DFT results

Crystal & Symmetry & Functional & Density ρ [g cm⁻³] & Cohesive energy (E$_{coh}$) [eV atom⁻¹] \\
\hline
CsSi$_4$(SeH)$_3$Se$_7$ & P1 & r2SCAN+rVV10 & 3.39 & 3.50 \\